| formula | symmetry | experiment | theory | remark | result |
|---|---|---|---|---|---|
| ZrCuAgZn | F-43m | - | r²SCAN | - | energy above hull (E_hull) 95 meV/atom; E_coh per atom 3.60 eV/atom; Fermi-level density of states 0.33 per eV per atom; γ_bare 3.12 mJ/(mol K²); density ρ 8.41 g/cm³ |
| LaNiGe3 | I4mm | - | PBEsol+DMFT | - | linear specific heat coefficient γ 2.810 mJ/(mol K²) |
| hafnium palladium phosphide Hf2Pd8P | Immm | - | r²SCAN | - | energy above hull (E_hull) 63 meV/atom; E_coh per atom 5.18 eV/atom; Fermi-level density of states 0.25 per eV per atom; γ_bare 6.4 mJ/(mol K²); density ρ 11.81 g/cm³; formation enthalpy with spin-orbit coupling -0.731 eV/atom |
| Fe6Co | R-3m | - | r²SCAN | - | energy above hull (E_hull) 8 meV/atom; E_coh per atom 4.74 eV/atom; Fermi-level density of states 0.60 per eV per atom; γ_bare 9.80 mJ/(mol K²); density ρ 8.10 g/cm³ |
| Y10RuZn3 | P63/mmc | - | r²SCAN | - | energy above hull (E_hull) 14 meV/atom; E_coh per atom 3.95 eV/atom; Fermi-level density of states 0.78 per eV per atom; γ_bare 25.9 mJ/(mol K²); density ρ 5.24 g/cm³ |
| indium aluminum arsenide In2Al3As5 | I-4m2 | - | PET-OMAD-S (machine-learned potential) | - | lowest optical phonon frequency at Γ (imaginary shown as negative) 44.18 1/cm; mean linear expansion coefficient α at room temperature 2.696 ×10⁻⁶ K⁻¹; heat-capacity-weighted average of the mode Grüneisen parameters at room temperature 0.327; constant-pressure heat capacity at room temperature 228.9 J/(mol K); S_298.15 338.4 J/(mol K) |
| Th2S3-type Ti2O3 | Pnma | Ti2O3 (corundum structure, R-3c): heat capacity 97.4 J/(mol K) (300 K) | r2SCAN+U | - | constant-volume heat capacity (Cv, 50 K) 4.0 J/(mol K); constant-volume heat capacity (Cv, 100 K) 23.5 J/(mol K); constant-volume heat capacity (Cv, 200 K) 67.5 J/(mol K); constant-volume heat capacity (Cv, 298 K) 91.5 J/(mol K); constant-volume heat capacity (Cv, 600 K) 115.0 J/(mol K); constant-volume heat capacity (Cv, 1000 K) 121.0 J/(mol K) |
| YNi4ZnAl2 | R-3m | - | r²SCAN | - | energy above hull (E_hull) 90 meV/atom; E_coh per atom 4.38 eV/atom; Fermi-level density of states 0.53 per eV per atom; γ_bare 10.00 mJ/(mol K²); density ρ 6.47 g/cm³ |
| intermetallic TiTaFe4 | F-43m | - | r²SCAN | - | energy above hull (E_hull) 7 meV/atom; E_coh per atom 5.36 eV/atom; Fermi-level density of states 0.66 per eV per atom; γ_bare 9.30 mJ/(mol K²); density ρ 9.43 g/cm³; formation enthalpy with spin-orbit coupling -0.146 eV/atom |
| AsLiSe2 | Cc | - | r²SCAN | - | S_vib at 50 K 21.2 J/(mol K); S_vib at 100 K 56.8 J/(mol K); S_vib at 200 K 112.0 J/(mol K); S_vib at 298 K 148.8 J/(mol K); S_vib at 600 K 216.4 J/(mol K); S_vib at 1000 K 266.8 J/(mol K) |
| calcium silver tin telluride CaAgSnTe3 | P2_1/m | - | r2SCAN+rVV10 | - | energy above hull (E_hull) 111 meV/atom; E_coh per atom 3.40 eV/atom; Fermi-level density of states 0.44 per eV per atom; γ_bare 6.18 mJ/(mol K²); density ρ 6.12 g/cm³; formation enthalpy with spin-orbit coupling -0.664 eV/atom |
| cobalt ruthenium boride CoRu2B2 | P4/mbm | - | r²SCAN | - | energy above hull (E_hull) 103 meV/atom; E_coh per atom 6.12 eV/atom; Fermi-level density of states 0.52 per eV per atom; γ_bare 6.15 mJ/(mol K²); density ρ 9.75 g/cm³ |
| intermetallic Y3Ni2PdIn3 | P-62m | - | r²SCAN | - | energy above hull (E_hull) 26 meV/atom; E_coh per atom 4.31 eV/atom; Fermi-level density of states 0.80 per eV per atom; γ_bare 17.01 mJ/(mol K²); density ρ 7.44 g/cm³ |
| IrPdSi | F-43m | - | r²SCAN | - | lowest optical phonon frequency at Γ (imaginary shown as negative) 209.7 1/cm; mean linear expansion coefficient α at room temperature 6.914 ×10⁻⁶ K⁻¹; heat-capacity-weighted average of the mode Grüneisen parameters at room temperature 1.889; constant-pressure heat capacity at room temperature 68.67 J/(mol K); S_298.15 85.29 J/(mol K) |
| intermetallic PdCuSn2 | P2_1/m | - | r²SCAN | - | energy above hull (E_hull) 75 meV/atom; E_coh per atom 3.81 eV/atom; Fermi-level density of states 0.32 per eV per atom; γ_bare 3.04 mJ/(mol K²); density ρ 9.06 g/cm³; formation enthalpy with spin-orbit coupling -0.173 eV/atom |
| amorphous Ge38Sb25Se37 | - | - | r2SCAN+rVV10 | a learned potential made the glass | vibrational entropy S_vib at room temperature 4.98 k_B per atom; zero point energy EZP 25.0 meV/atom |